Compound & Symmetry & Case & Method & Remark & Result \\
\hline
Ti4RhPd & P4/mmm & -3% biaxial strain in the (001) plane & DFT (r2SCAN) & - & V/N 15.4 Å³/atom \\
LaHPo & #187 & V(H) center, in the growth that favours it most & r2SCAN with HSE06 band edges & - & formation energy in the +1 charge state with the Fermi level at the valence band maximum -1.59 eV; formation energy in the 0 charge state with the Fermi level at the valence band maximum 0.02 eV; formation energy in the -1 charge state with the Fermi level at the valence band maximum 2.50 eV \\
Sn7Pt2Sr3 & #65 & - & DFT (r2SCAN) & - & real part of the dielectric function at 633 nm -5.8; imaginary part of the relative permittivity at 633 nm 16 \\
MgCaTe2 & #166 & - & DFT (r2SCAN) & - & bulk elastic modulus 45 GPa \\
InAsSe3 & #36 & V(Se) center, site 4a at 0 0.08 0.34 & r2SCAN+rVV10 with HSE06 band edges & further charges may be stable & zero-phonon line for electron capture in charge state +1 0.75 eV; relaxation energy E_rel (electron capture, initial charge +1) 0.49 eV; average phonon energy ⟨ħω⟩ for electron trapping at a defect of charge +1 9 meV; Huang–Rhys factor (lower bound) for electron capture in the +1 charge state 52.5; classical barrier for electron capture by multiphonon emission at a center of charge +1 0.03 eV \\
(101) LaAsTe surface & #62 & top layer LaTe, then Te & r2SCAN+rVV10 & - & specific surface energy 0.85 J m-2 \\
HfZrC & C2/m & - & DFT (r2SCAN) & - & volumetric mass density 9.27 g/cc; energy above the convex hull of competing phases 42 meV atom⁻¹; cohesive energy of the solid 7.30 eV/atom; Fermi-level density of states 0.58 per eV per atom \\
FeCa2AsO6 & #99 & - & r2SCAN+U & - & electron effective mass 6.50 mₑ \\
Ni2VGa & Fm-3m & - & DFT (r2SCAN) & - & volumetric mass density 8.36 g/cc; energy above the convex hull of competing phases 16 meV atom⁻¹; cohesive energy of the solid 4.49 eV/atom; Fermi-level density of states 0.71 per eV per atom \\
Cd3HgS2Te2 & R3m & - & DFT (PBEsol) & - & lowest q = 0 optical phonon frequency ν_opt (minus sign if imaginary) 18.32 1/cm \\
C8H8BrNO4S & #2 & - & r2SCAN+rVV10 & - & hole effective mass mh* at 7° to the [01−1] axis 3.6 mₑ; hole effective mass mh* at 18° to the [111] axis 19 mₑ; hole effective mass mh* at 26° from the (100) normal 34 mₑ \\
AgCu3Sc4 & #47 & - & DFT (r2SCAN) & - & formation enthalpy -0.26 eV/atom \\
NpPaNa2O6 & #14 & - & DFT (r2SCAN) & - & Np-projected spin moment magnitude from a calculation with spin-orbit coupling 1.66 μ_B; total spin moment M_spin with spin–orbit coupling (SOC) 1.87 μB per formula unit \\
(11-20) Au2MgSrGe2 surface & #164 & 11.1 Å film & TM & doubtful & mean density of states in a window of roughly ±0.2 eV centred on EF 0.450 states/eV per atom \\
CuY3O6 & #2 & holes & r2SCAN + SOC & The undoped crystal's own electrons and holes change the coefficient by 10 μV/K or more up to 10¹⁸ per cm³ at 900 K, and the second set's often at heavier doping and lower temperature too. Those values hang on the gap, and on giving electrons and holes the same relaxation time. r2SCAN usually makes a gap too narrow. HSE06 gives these bands a gap of 2.26 eV & thermoelectric power (TEP) at 600 K with doping of 1e+18 per cubic centimetre 753 μV/K; thermoelectric power (TEP) at 600 K with doping of 1e+19 per cubic centimetre 554 μV/K; thermoelectric power (TEP) at 600 K with doping of 1e+20 per cubic centimetre 356 μV/K; thermoelectric power (TEP) at 600 K with doping of 1e+21 per cubic centimetre 160 μV/K \\
Al4Pt2Co & #166 & +1.2% biaxial strain in the (0001) plane & AM05 & - & V/N 14.7 Å³/atom \\